Simulation summary

BaAc2O4 (I-42d) / r²SCAN / total spin moment 0.00 μB per formula unit
Mg32MnPt16Sn15 (Fmm2, #42) / r²SCAN (remark: the magnetic order is undecided) / total spin moment 4.54 μB per formula unit
Mg15CdO16 (R-3m, #166) / HSE06 / total spin moment 0.00 μB per formula unit
YCuF4 (P4/nbm, #125) / r²SCAN / total spin moment 0.00 μB per formula unit
MnAl (manganese aluminum) (Pm-3m, #221) / PBEsol (remark: another spin order may be lower) / total spin moment 1.85 μB per formula unit
MnNb4Te4 (Ibam, #72) / r2SCAN+rVV10 / total spin moment 0.00 μB per formula unit
KInTe2 (I4/mcm, #140) / HSE06 / total spin moment 0.00 μB per formula unit
ErMn4Fe2Sn6 (Cmm2, #35) / r²SCAN (remark: 4f moments left out) / total spin moment 0.00 μB per formula unit
Li2FeI4 (P-42m, #111) / r2SCAN+U+rVV10 / total spin moment 0.00 μB per formula unit
Sr3HfNb2O9 (C2/c, #15) / r²SCAN / total spin moment 0.00 μB per formula unit
KCr3S5 (C2/m, #12) / r²SCAN / total spin moment 0.00 μB per formula unit
Cu2Mo2O5 (P-1, #2) / r²SCAN / total spin moment 0.00 μB per formula unit
Fe2RhPd2 (C2/m, #12) / r²SCAN / total spin moment 8.03 μB per formula unit
Cd2MoSiO6 (Fm-3m, #225) / r²SCAN (remark: another spin order may be lower) / total spin moment 1.76 μB per formula unit
La2MnO4 (I4/mmm) / HSE06 / total spin moment 0.00 μB per formula unit
Gd3AsO7 (C222_1, #20) / HSE06 (remark: another spin order may be lower) / total spin moment 21.00 μB per formula unit
Zn(NO3)2 (zinc dinitrate) (R-3, #148) / r2SCAN+rVV10 / total spin moment 0.00 μB per formula unit
Cs2OsO5 (Fmm2, #42) / r²SCAN / total spin moment 0.00 μB per formula unit
SrFeRuO6 (P312) / PBEsol (remark: doubtful) / total spin moment 0.04 μB per formula unit
Ca3ZnCoO6 (R-3c, #167) / r2SCAN+U / total spin moment 1.00 μB per formula unit
Co2CrBr6 (Pnnm) / r2SCAN+U+rVV10 / total spin moment 0.00 μB per formula unit
LiCu3Bi8Te2 (R3m) / r2SCAN+rVV10 / total spin moment 0.00 μB per formula unit
RhCuSn (P6_3/mmc, #194) / r²SCAN / total spin moment 0.00 μB per formula unit
LuCrOSe2 (C2/m, #12) / r²SCAN (remark: the magnetic order is undecided) / total spin moment 3.0 μB per formula unit